DFT results

crystal & symmetry & case & theory & result \\
\hline
Ba2 O5 Sc2 & P4/mmm, no. 123 & at 300 kelvin & r2SCAN & lattice contribution to the thermal conductivity 3.0 W/m-K; isotopically pure lattice thermal conductivity 3.0 W/m-K; polycrystalline lattice thermal conductivity (100 nm grain size) 2.5 W/m-K; thermal diffusivity α (lattice only) 1.4 mm²/s; isochoric heat capacity per unit volume 2.21 MJ/(m³ K); C$_v$-weighted anharmonic phonon linewidth as % of frequency 5.0 \\
TbVO4 & I41/amd & at 300 K & r2SCAN & lattice contribution to the thermal conductivity 8.6 W/m-K; isotopically pure lattice thermal conductivity 8.6 W/m-K; polycrystalline lattice thermal conductivity (100 nm grain size) 5.7 W/m-K; thermal diffusivity α (lattice only) 3.7 mm²/s; isochoric heat capacity per unit volume 2.29 MJ/(m³ K); C$_v$-weighted anharmonic phonon linewidth as % of frequency 2.1 \\
Ba6 Pd1 S5 & C2/m, no. 12 & at 600 kelvin & r2SCAN+rVV10 & lattice contribution to the thermal conductivity 2.0 W/m-K; isotopically pure lattice thermal conductivity 2.0 W/m-K; polycrystalline lattice thermal conductivity (100 nm grain size) 1.3 W/m-K; thermal diffusivity α (lattice only) 1.6 mm²/s; isochoric heat capacity per unit volume 1.25 MJ/(m³ K); C$_v$-weighted anharmonic phonon linewidth as % of frequency 4.9 \\
Sr5SnTe6 & C2/m & at 300 K & r2SCAN+rVV10 & lattice thermal conductivity (κ$_l$) along [100] 3.3 W/m-K; lattice contribution to the b-axis thermal conductivity 3.1 W/m-K; c-axis lattice thermal conductivity 3.3 W/m-K \\
Ba1 Cu1 Er1 S3 & Cmcm, no. 63 & at 300 kelvin & r2SCAN & lattice contribution to the thermal conductivity 2.9 W/m-K; isotopically pure lattice thermal conductivity 2.9 W/m-K; polycrystalline lattice thermal conductivity (100 nm grain size) 2.2 W/m-K; thermal diffusivity α (lattice only) 1.7 mm²/s; isochoric heat capacity per unit volume 1.70 MJ/(m³ K); C$_v$-weighted anharmonic phonon linewidth as % of frequency 1.8 \\
BaPdMoO6 & P312 & at 300 K & r2SCAN & lattice thermal conductivity (κ$_l$) along [100] 3.9 W/m-K; lattice contribution to the b-axis thermal conductivity 3.9 W/m-K; c-axis lattice thermal conductivity 2.3 W/m-K \\
3R-molybdenum disulfide & R3m, no. 160 & at 600 kelvin & r2SCAN+rVV10 & lattice contribution to the thermal conductivity 33 W/m-K; isotopically pure lattice thermal conductivity 36 W/m-K; polycrystalline lattice thermal conductivity (100 nm grain size) 19 W/m-K; thermal diffusivity α (lattice only) 15 mm²/s; isochoric heat capacity per unit volume 2.19 MJ/(m³ K); C$_v$-weighted anharmonic phonon linewidth as % of frequency 0.46 \\
Cl1 Gd1 O4 S1 & P2$_1$/c, no. 14 & at 300 kelvin & r2SCAN & c-axis lattice thermal conductivity 1.1 W/m-K \\